formula	symmetry	method	result
CaMg9Pt2	No. 141	r2SCAN	ρλ along the worst axis 19.8 ×10⁻¹⁶ Ω m²
Ca2Co4Ge3P	No. 99	r2SCAN	ρλ along the worst axis 17.0 ×10⁻¹⁶ Ω m²; transport spin polarisation 10 %
V5W5Mo2	No. 12	r2SCAN	ρλ along the worst axis 9.10 ×10⁻¹⁶ Ω m²
Sr11Sb10	No. 139	r2SCAN+rVV10	ρλ along the worst axis 116 ×10⁻¹⁶ Ω m²; transport spin polarisation 31 %
BaMnCuAs2	I-4m2	r2SCAN	ρλ along the worst axis 48.0 ×10⁻¹⁶ Ω m²; transport spin polarisation 100 %
Hf6FeTe2	P-62m	r2SCAN	ρλ along the worst axis 65.5 ×10⁻¹⁶ Ω m²; transport spin polarisation 7 %
Pt2HfGe	Cmcm	r2SCAN	ρλ along the worst axis 34.4 ×10⁻¹⁶ Ω m²
Pd2PtSn	No. 123	r2SCAN	ρλ along the worst axis 56.3 ×10⁻¹⁶ Ω m²
Sc3Pt3Al2	No. 193	r2SCAN	ρλ along the worst axis 17.0 ×10⁻¹⁶ Ω m²
LaAgInGa2	No. 119	r2SCAN	ρλ along the worst axis 28.5 ×10⁻¹⁶ Ω m²
Co4InSn6	No. 121	r2SCAN	ρλ along the worst axis 21.4 ×10⁻¹⁶ Ω m²
HfZr2IrAu2Al3	Amm2	r2SCAN	ρλ along the worst axis 54.9 ×10⁻¹⁶ Ω m²
Ba3Ag2Zn2	No. 71	r2SCAN	ρλ along the worst axis 27.0 ×10⁻¹⁶ Ω m²
Ti4Sn2N	I4/mmm	r2SCAN	ρλ along the worst axis 19.3 ×10⁻¹⁶ Ω m²
SrAg2Ga	P63/mmc	r2SCAN	ρλ along the worst axis 33.6 ×10⁻¹⁶ Ω m²
BaCuAlGe2	No. 119	r2SCAN	ρλ along the worst axis 44.2 ×10⁻¹⁶ Ω m²
ScMg6Zr	No. 123	r2SCAN	ρλ along the worst axis 35.2 ×10⁻¹⁶ Ω m²
Y4Rh9Si5	R-3m	r2SCAN	ρλ along the worst axis 32.3 ×10⁻¹⁶ Ω m²
SrZn3In9	No. 12	r2SCAN	ρλ along the worst axis 15.7 ×10⁻¹⁶ Ω m²
Ni2Rh	No. 15	r2SCAN	ρλ along the worst axis 9.20 ×10⁻¹⁶ Ω m²; transport spin polarisation 23 %
Au5Al3	No. 8	r2SCAN	ρλ along the worst axis 34.2 ×10⁻¹⁶ Ω m²
Y11Au4Al9	No. 65	r2SCAN	ρλ along the worst axis 54.5 ×10⁻¹⁶ Ω m²
Sc3ZrSn2C2	No. 156	r2SCAN	ρλ along the worst axis 220 ×10⁻¹⁶ Ω m²
La3Rh2Al4	C2/m	r2SCAN	ρλ along the worst axis 29.5 ×10⁻¹⁶ Ω m²
Ba2PtO4	I4/mmm	r2SCAN	ρλ along the worst axis 640 ×10⁻¹⁶ Ω m²; transport spin polarisation 22 %
Ba5Ga2Sn5	No. 12	r2SCAN	ρλ along the worst axis 124 ×10⁻¹⁶ Ω m²
TiPt	No. 63	r2SCAN	ρλ along the worst axis 77.7 ×10⁻¹⁶ Ω m²
Sc2PtGa2	P4/mbm	r2SCAN	ρλ along the worst axis 32.2 ×10⁻¹⁶ Ω m²
Ba2LaZn6	P6/mmm	r2SCAN	ρλ along the worst axis 16.6 ×10⁻¹⁶ Ω m²
CoUSe3	No. 62	r2SCAN	ρλ along the worst axis 141 ×10⁻¹⁶ Ω m²; transport spin polarisation 100 %
Ba2MgAg3Zn4	No. 115	r2SCAN	ρλ along the worst axis 27.2 ×10⁻¹⁶ Ω m²
CaMg2Au8	No. 12	r2SCAN	ρλ along the worst axis 22.1 ×10⁻¹⁶ Ω m²